First-principles data

compound, symmetry, method, result
Th-Ir compound ThIr, "Cmcm, #63", DFT-LDA, cell volume V (Z = 4) 179.9 Å³
AgAlO2, P4/mmm, PBE+D3(BJ), unit cell volume (Z = 1) 48.82 Å³